RuMoNb in P4/nmm, No. 129; r²SCAN; nearest-neighbour Nb–Ru distance 2.62 Å; Mo–Mo nearest-neighbor distance 2.68 Å
Mn₄Ge₂CN in P3̄m1, No. 164; r²SCAN; nearest-neighbour Mn–C distance 2.04 Å; nearest-neighbour Mn–N distance 2.07 Å; nearest-neighbour Mn–Ge distance 2.62 Å
W₄V₃Ti in Pmmm, No. 47; r²SCAN; nearest-neighbour V–W distance 2.61 Å; nearest-neighbour Ti–W distance 2.68 Å
In₂YLa in Pmmm, No. 47; r²SCAN; In–In nearest-neighbor distance 3.26 Å; nearest-neighbour Y–In distance 3.27 Å; nearest-neighbour La–In distance 3.48 Å
Ir₃Ca₂Si in R3̄m, No. 166; r²SCAN; nearest-neighbour Ir–Si distance 2.53 Å; nearest-neighbour Ca–Ir distance 2.93 Å
TaGaPtO₆ in P4₂nm, No. 102; r²SCAN; nearest-neighbour Ga–O distance 1.96 Å; nearest-neighbour Ta–O distance 1.97 Å; nearest-neighbour Pt–O distance 2.00 Å
C₈H₃Cl₃N₂O₂ in P1̄, No. 2; r²SCAN+rVV10; nearest-neighbour H–N distance 1.01 Å; nearest-neighbour H–O distance 1.01 Å; nearest-neighbour C–N distance 1.16 Å; nearest-neighbour C–O distance 1.26 Å; C–C nearest-neighbor distance 1.38 Å; nearest-neighbour C–Cl distance 1.71 Å
MnMo₃Nb₄ in P4/mmm, No. 123; r²SCAN; nearest-neighbour Nb–Mn distance 2.76 Å; nearest-neighbour Nb–Mo distance 2.76 Å